{"compound": "CeIrSi", "space_group": "Pnma, #62", "method": "r2SCAN", "total moment μ_tot [μB per formula unit]": 0.00}